Computed values

At the r²SCAN level, Sn2Ge5Te7 in R-3m (+2% uniaxial strain along [0001], other dimensions held) shows a mean nearest-neighbour distance of 3.042 Å, a shortest Ge–neighbor distance in the first coordination shell of 3.015 Å and a longest Ge bond length in the first coordination shell of 3.025 Å.

At the r²SCAN level, tetragonal ZnPd6Hf in No. 123 (+1.5% (001) biaxial strain, out-of-plane dimension fixed) shows a mean nearest-neighbour distance of 2.788 Å, a shortest Hf–neighbor distance in the first coordination shell of 2.814 Å and a longest Hf bond length in the first coordination shell of 2.831 Å.

At the r²SCAN level, the (100) face of tetragonal AuCuLaGe2 in No. 119 (6.4 Å thick layer) shows a mean nearest-neighbour distance of 2.648 Å, a film thickness (nucleus to nucleus) of 4.824 Å and a minimum interatomic distance of 2.471 Å.

At the r²SCAN level, cubic silver tetracyanoborate in No. 215 (uniaxial strain ∥ [111]: +2.25%, transverse dimensions constant) shows a mean nearest-neighbour distance of 1.306 Å, a shortest N–neighbor distance in the first coordination shell of 1.152 Å and a longest N bond length in the first coordination shell of 1.152 Å.

At the r²SCAN level, Ta5Ru in Cmmm (+4.5% uniaxial strain along [100], other dimensions held) shows a mean nearest-neighbour distance of 2.769 Å, a shortest Ru–neighbor distance in the first coordination shell of 2.733 Å and a longest Ru bond length in the first coordination shell of 2.913 Å.

At the r²SCAN level, the (100) face of tetragonal AuV8 in No. 139 (8.9 Å thick layer) (remark: doubtful) shows a mean nearest-neighbour distance of 2.562 Å, a film thickness (nucleus to nucleus) of 7.561 Å and a minimum interatomic distance of 2.524 Å.

At the r²SCAN level, the (100) face of tetragonal ZnRhSr in No. 129 (9.0 Å thick layer) shows a mean nearest-neighbour distance of 2.633 Å, a film thickness (nucleus to nucleus) of 7.073 Å and a minimum interatomic distance of 2.439 Å.

According to r²SCAN, thortveitite (Sc2Si2O7) in C2/m (+2.4% biaxial strain in the (001) plane, other dimensions held) has a mean nearest-neighbour distance of 1.727 Å, a shortest O–neighbor distance in the first coordination shell of 1.624 Å and a longest O bond length in the first coordination shell of 1.645 Å.

According to HSE06, cubic AuRb4Cl3 in No. 221 (same cell size and shape as K4AuCl3) has a mean nearest-neighbour distance of 3.241 Å and an average nearest-neighbor distance at the 6-coordinate Rb site of 3.241 Å.

According to r²SCAN, tetragonal Ga5NiLu in No. 123 (+4.5% (001) biaxial strain, out-of-plane dimension fixed) has a mean nearest-neighbour distance of 2.666 Å, a shortest Ni–neighbor distance in the first coordination shell of 2.542 Å and a longest Ni bond length in the first coordination shell of 2.542 Å.

According to r²SCAN, the (11-20) face of hexagonal Ni3Ru5 in No. 187 (6.6 Å thick layer) has a mean nearest-neighbour distance of 2.456 Å, a film thickness (nucleus to nucleus) of 5.160 Å and a minimum interatomic distance of 2.374 Å.

At the r²SCAN level, the (110) face of tetragonal Al2CuNiRu in No. 107 (4.2 Å thick layer) shows a mean nearest-neighbour distance of 2.440 Å, a film thickness (nucleus to nucleus) of 2.222 Å and a minimum interatomic distance of 2.360 Å.

According to r²SCAN, cubic SnSr6S8 in No. 225 (same cell size and shape as Ca6SnS8) has a mean nearest-neighbour distance of 2.716 Å and an average nearest-neighbor distance at the 6-coordinate Sr site of 2.841 Å.

At the r2SCAN+D3(BJ) level, monoclinic Mg4S2I3Br in No. 8 (same cell size and shape as Mg4Se2I3Br) shows a mean nearest-neighbour distance of 2.747 Å and an average nearest-neighbor distance at the 6-coordinate S site of 2.709 Å.

According to HSE06, monoclinic Hf2GePtS8 in No. 12 (same cell size and shape as Hf2SnPtS8) has a mean nearest-neighbour distance of 2.452 Å and an average nearest-neighbor distance at the 6-coordinate Ge site of 2.466 Å.

At the r²SCAN level, the (110) face of cubic NiIrTiSc in No. 216 (8.8 Å thick layer) shows a mean nearest-neighbour distance of 2.561 Å, a film thickness (nucleus to nucleus) of 7.121 Å and a minimum interatomic distance of 2.481 Å.

According to r²SCAN, orthorhombic Nb3C4 in No. 71 (same cell size and shape as Nb3B4) has a mean nearest-neighbour distance of 1.931 Å and an average distance from the C site to the atoms in its nearest-neighbour shell of 2.094 Å.

At the r²SCAN level, the (010) face of orthorhombic PdSrBa2 in No. 71 (12.1 Å thick layer) shows a mean nearest-neighbour distance of 3.063 Å, a film thickness (nucleus to nucleus) of 9.339 Å and a minimum interatomic distance of 2.985 Å.

According to r²SCAN, monoclinic AlGa3PSb3 in No. 8 (+2% (010) biaxial strain, out-of-plane dimension fixed) has a mean nearest-neighbour distance of 2.547 Å, a shortest Ga–neighbor distance in the first coordination shell of 2.416 Å and a longest Ga bond length in the first coordination shell of 2.746 Å.

According to r²SCAN, NbC in Immm (on the lattice of NbB) has a mean nearest-neighbour distance of 2.210 Å and an average nearest-neighbor distance at the 2-coordinate C site of 2.210 Å.

At the r²SCAN level, triclinic YBaLiICl5 in No. 1 (same cell size and shape as LiBaBiICl5) shows a mean nearest-neighbour distance of 2.685 Å and an average nearest-neighbor distance at the 6-coordinate Y site of 2.713 Å.

According to r2SCAN+D3(BJ), V2S5 in P21/m (+1% uniaxial strain along [010], other dimensions held) has a mean nearest-neighbour distance of 2.156 Å, a shortest V–neighbor distance in the first coordination shell of 2.027 Å and a longest V bond length in the first coordination shell of 2.616 Å.

According to r²SCAN, rhombohedral B5P3Sb2 in No. 160 (+3% (0001) biaxial strain, out-of-plane dimension fixed) has a mean nearest-neighbour distance of 2.049 Å, a shortest Sb–neighbor distance in the first coordination shell of 2.196 Å and a longest Sb bond length in the first coordination shell of 2.305 Å.

At the HSE06 level, the (101) face of scheelite-type scandium orthovanadate (4.4 Å thick layer) shows a mean nearest-neighbour distance of 1.745 Å, a film thickness (nucleus to nucleus) of 4.004 Å and a minimum interatomic distance of 1.650 Å.